DFT results

Formula	Symmetry	System	Method	Remark	Result	lab value
amorphous ZnSnO3	-	V_Sn center	HSE06	this method missed its lab check; a learned potential made the glass; only 3 of 6 sites gave a value	1σ site-to-site variation in the vertical trap level above EV, charge state change -4 to -3 0.24 eV	-
BaCu2Sb2	C2/m, #12	-	r²SCAN	-	intensity reflection coefficient at 450 nm 43 %; intensity reflection coefficient at 550 nm 46 %; intensity reflection coefficient at 633 nm 48 %; intensity reflection coefficient at 650 nm 48 %	-
Mg3Al2Si3O12	Ia-3d, #230	Sc_Mg center, defect formation energy minimized over growth conditions	r2SCAN with HSE06 band edges	-	defect formation energy ΔHD,q (q = +1, EF = EV) -4.37 eV; defect formation energy ΔHD,q (q = -1, EF = EV) 8.94 eV	-
YTi2	Cmcm, #63	-	r²SCAN	-	ε″ (interband, 3 eV) 14; ε″ (interband, 5 eV) 6.4	-
AlN (11-20) (P6_3mc) with a SrSn (010) (Cmcm) overlayer, lattice match 2	-	-	r2SCAN+rVV10	-	minimum interfacial distance 2.59 angstrom; interface dipole potential -1.16 eV	-
Ba5Sb8S17	C2/c, #15	-	r2SCAN+rVV10	-	average atomic basin volume of barium from Bader analysis 26.8 Å³; average atomic basin volume of antimony from Bader analysis 23.3 Å³; average atomic basin volume of sulfur from Bader analysis 29.8 Å³	-
Li3Pd4Ge	I4/mmm, #139	-	r²SCAN	-	EFG tensor eigenvalue Vzz for Pd -1.76 ×10²¹ V/m²; Pd-site field-gradient asymmetry parameter 0.02; magnitude of e²qQ/h at the Pd site 28.1 MHz; position of the highest-frequency peak in the palladium NQR spectrum 8.44 MHz; EFG tensor eigenvalue Vzz for Ge 1.36 ×10²¹ V/m²; Ge-site field-gradient asymmetry parameter 0.00	-
C10H2Cl4F3NO2	P-1	-	r2SCAN+rVV10	-	convex hull distance ΔE_hull 145 meV/atom; crystal binding energy relative to isolated atoms 5.10 eV per atom; D_calc 2.05 g/cm^3	-
2H-YCuO2	P63/mmc	-1.6% uniaxial strain along [0001]	r²SCAN	-	frequency of the lowest Γ-point optical mode (negative values denote imaginary frequencies) 31.62 cm⁻¹; average high-frequency dielectric constant 4.664; long-wavelength index of refraction (isotropic average) 2.160; ne − no -0.169	-
CdHfN2	I-42d, #122	-	r2SCAN+rVV10	-	D_calc 8.60 g/cm^3; E_compound − E_competing phases 177 meV/atom; crystal binding energy relative to isolated atoms 5.37 eV per atom	-
CsICl6	R-3, #148	-	GGA-PBEsol	doubtful	CBM effective mass 1.17 mₑ	-
MgCdZn2Te4	P-42m, #111	-	GGA-PBEsol	-	highest Gamma-point phonon wavenumber of the calculated cell 265.0 cm⁻¹	-
α-SnSe	-	+4.5% shear deformation between [010] and [100]	rVV10	-	calculated band-gap energy 0.56 eV	unstrained SnSe (orthorhombic, Pnma): band gap 0.9 eV
Nb3Ir	Pm-3n, #223	-	vdW-DF2	-	density of states N(E) averaged over approximately EF ± 0.2 eV 0.734 states/eV per atom	-
C3H5N3S	P21/c	-	r2SCAN+rVV10	-	average QTAIM charge of C 0.53 e; average QTAIM charge of H 0.24 e; average QTAIM charge of N -0.99 e; average QTAIM charge of S 0.20 e	-
W3Mo5	Pmm2	-	r²SCAN	-	shear modulus 139 GPa; E 360 GPa; Poisson ratio 0.29; D_calc 13.6 g/cm^3; B 290 GPa; universal anisotropy factor AU 0.13	-
Ba4YCo3O12(001)	C2/m, #12	top layer Co, then BaO3 and, on the other side, top layer 3 O, then Ba	r²SCAN	-	mean specific surface energy 1.10 J/m^2; average of the principal surface stresses (mean of both faces, tension positive) -1.6 N/m	-
CeZnGe	P63/mmc	-	r²SCAN	-	intensity reflection coefficient at 450 nm 47 %; intensity reflection coefficient at 550 nm 47 %; intensity reflection coefficient at 633 nm 51 %; intensity reflection coefficient at 650 nm 51 %	-
K2CuPbN6O12	Fmmm, #69	-	r²SCAN	doubtful: this method may have relaxed the cell to another structure than the given one	density of states N(E) averaged over approximately EF ± 0.4 eV 0.057 states/eV per atom; spin polarisation near the Fermi level -73.70 %; maximum site-projected spin moment 0.542 μB	-
Cu2Ag3Au3	Immm, #71	-	r²SCAN	-	electronic density of states N(EF) with SO coupling 0.27 per eV per atom	-
Ni4IrCu	C2/m, #12	-	r²SCAN	-	average QTAIM charge of Ni 0.11 e; average QTAIM charge of Ir -0.57 e; average QTAIM charge of Cu 0.13 e	-
ScAg4Zn5	P4/mmm	-	r²SCAN	-	B 99.2 GPa	-
BaCu2H4	Cc, #9	-	r²SCAN	-	convex hull distance ΔE_hull 48 meV/atom; crystal binding energy relative to isolated atoms 2.99 eV per atom; D_calc 5.00 g/cm^3	-
Ba2Pt6ZnP	R-3m	-	r²SCAN	-	real permittivity ε′ at 633 nm 6.5; imaginary permittivity ε″ at 633 nm 17	-